## Li6CaPb2 [P-3m1, #164]
r2SCAN results
net magnetic moment: 0.00 μB per formula unit

## Mn4Fe2BeSi2 [Amm2, #38]
PBE results
net moment m per formula unit: 8.70 μ_B

## Zn3GeO4 [P2_12_12_1, #19]
r2SCAN results
magnetic moment per formula unit: 0.00 μB

## RhReAs2Te2 [P-1, #2]
r2SCAN+rVV10 results
total magnetic moment: 0.00 μB/formula unit